With DFT-r2SCAN, we obtain for MnAuBi3 in P2_1/m a total magnetic moment per formula unit of 0.00 μB.
With DFT-r2SCAN, we obtain for LaNiIn4 in Cmcm a total magnetic moment per formula unit of 0.00 μB.
With DFT-r2SCAN, we obtain for Ga4SiO8 in C2/m a total magnetic moment per formula unit of 0.00 μB.
Calculations on MnPtPd2 in P4/mmm with optB88-vdW (remark: other calculations of this phase find no net moment) yield a total magnetic moment per formula unit of 4.20 μB.
Calculations on CsSrRu3IrAs4 in Pmm2 with DFT-r2SCAN yield a total magnetic moment per formula unit of 0.00 μB.
Calculations on lanthanum lutetium oxide (LaLuO3) in R3c with DFT-r2SCAN yield a total magnetic moment per formula unit of 0.00 μB.
With PBE+U, we obtain for iron tetrapolyvanadate (Fe2V4O13) in Fmmm (remark: another spin order may be lower) a total magnetic moment per formula unit of 9.99 μB.
Calculations on Na2Cu2MnS4 in C2/m with DFT-r2SCAN yield a total magnetic moment per formula unit of 0.00 μB.